Computed values

Formula	Symmetry	Case	Method	Remark	Result
PtGeS	Pca21	-	r²SCAN	-	total magnetic moment per atom 0.00 μ_B/atom
TiPd5In2	I4/mmm	-	r²SCAN	-	mean Ti Bader volume 10.0 Å^3; mean Pd Bader volume 17.3 Å^3; mean In Bader volume 15.9 Å^3
Rh5Co	P4/mmm	-3% uniaxial strain along [001]	PBEsol+DMFT	-	calculated E_gap 0.00 eV
BaSr3O4	Cmmm	N on O's site, site 4i at 0 0.26 0	r²SCAN with HSE06 band edges	-	no. of unpaired electrons for defect charge +1 2; no. of unpaired electrons for defect charge 0 1; no. of unpaired electrons for defect charge -1 0.00
Mg3ZnO4	Cm	-	r²SCAN	-	elastic tensor component C11 177 GPa; elastic tensor component C12 102 GPa; elastic tensor component C13 89.5 GPa; elastic tensor component C22 206 GPa; elastic tensor component C23 108 GPa; elastic tensor component C33 202 GPa
Rb6OCl4	R-3c	-	r²SCAN+rVV10	-	mean Rb Bader volume 28.0 Å^3; mean O Bader volume 18.8 Å^3; mean Cl Bader volume 38.6 Å^3
C9H9Cl2N3O3S	P-1	-	r²SCAN+rVV10	-	energy separation between the two highest valence bands 0.02 eV
Ta2CoB2	Immm	-	r²SCAN	with spin-orbit coupling	energy relative to competing phases 31 meV per atom